ScAlO3 perovskite in Pnma was studied in r2SCAN, where its energy separation between the two highest valence bands equals 0.10 eV.
Within r2SCAN+rVV10, Rb3KCaCl6 in R-3c, rhombohedral is found to have an energy separation between the two highest valence bands of 0.00 eV.